crystal, symmetry, system, functional, remark, result
2H-WSe2, -, boron-for-tungsten substitution (BW), r²SCAN+rVV10 with HSE06 band edges, further charges may be stable, no. of unpaired electrons for defect charge 0 1
MgCdSi2P4, I-4, C on P's site, r²SCAN with HSE06 band edges, further charges may be stable, no. of unpaired electrons for defect charge 0 1; no. of unpaired electrons for defect charge -1 0.00
LaSeF, #194, fluorine self-interstitial (F_i), r²SCAN with HSE06 band edges, -, no. of unpaired electrons for defect charge +1 0.00; no. of unpaired electrons for defect charge 0 1; no. of unpaired electrons for defect charge -1 0.00
ZnAlPSe, #160, phosphorus-on-selenium antisite (PSe), r²SCAN with HSE06 band edges, -, no. of unpaired electrons for defect charge 0 1; no. of unpaired electrons for defect charge -1 0.00
Ag2InGaS4, I-4, "In on Ag's site, site 2a at 0 0 0", r²SCAN with HSE06 band edges, -, no. of unpaired electrons for defect charge +2 0.00; no. of unpaired electrons for defect charge +1 1; no. of unpaired electrons for defect charge 0 0.00
Sr3Al3Ge2SbO14, #150, manganese-for-antimony substitution (MnSb), r²SCAN with HSE06 band edges, further charges may be stable, no. of unpaired electrons for defect charge -1 3; no. of unpaired electrons for defect charge -2 4
Sn(PF6)F, #1, "sulfur-for-fluorine substitution (SF), 1a site at (0.03, 0.95, 0.43)", r²SCAN+rVV10 with HSE06 band edges, further charges may be stable, no. of unpaired electrons for defect charge +3 0.00; no. of unpaired electrons for defect charge +2 1; no. of unpaired electrons for defect charge +1 0.00; no. of unpaired electrons for defect charge 0 1; no. of unpaired electrons for defect charge -1 0.00
Na2CaZrSi2O7F2, #14, "nitrogen-for-oxygen substitution (NO), 4e Wyckoff site, (x, y, z) = (0.13, 0.65, 0.84)", r²SCAN with HSE06 band edges, -, no. of unpaired electrons for defect charge +1 2; no. of unpaired electrons for defect charge 0 1; no. of unpaired electrons for defect charge -1 0.00
SrCa(CO3)2, Pmc21, Li on Sr's site, r²SCAN with HSE06 band edges, further charges may be stable, no. of unpaired electrons for defect charge 0 1; no. of unpaired electrons for defect charge -1 0.00
IrPTe, #61, sulfur-for-phosphorus substitution (SP), r²SCAN with HSE06 band edges, -, no. of unpaired electrons for defect charge +1 0.00; no. of unpaired electrons for defect charge 0 1
ZrO2, #137, germanium-for-zirconium substitution (GeZr), r²SCAN with HSE06 band edges, further charges may be stable, no. of unpaired electrons for defect charge +4 0.00; no. of unpaired electrons for defect charge +3 1; no. of unpaired electrons for defect charge 0 0.00; no. of unpaired electrons for defect charge -2 0.00
CuMg2GaS4, #121, copper-site vacancy (VCu), r²SCAN with HSE06 band edges, further charges may be stable, no. of unpaired electrons for defect charge 0 1; no. of unpaired electrons for defect charge -1 0.00
Sc2SeS2, #71, sulfur self-interstitial (S_i), r²SCAN with HSE06 band edges, -, no. of unpaired electrons for defect charge +1 1; no. of unpaired electrons for defect charge 0 0.00; no. of unpaired electrons for defect charge -1 1
MgSb2O4, P42/mbc, Mg on Sb's site, r²SCAN with HSE06 band edges, further charges may be stable, no. of unpaired electrons for defect charge 0 1; no. of unpaired electrons for defect charge -1 0.00
BaMgTe2, Pnma, interstitial Ba, r²SCAN+rVV10 with HSE06 band edges, further charges may be stable, no. of unpaired electrons for defect charge +2 0.00; no. of unpaired electrons for defect charge +1 1